Simulation summary

Within DFT (LDA), Mn3HgSe3Te [No. 156] (nonmagnetic calculation) (remark: doubtful: it includes the strain energy of another functional's geometry) is found to have an energy referenced to the solution from a ferromagnetic initial guess of 944.7 meV per Mn atom.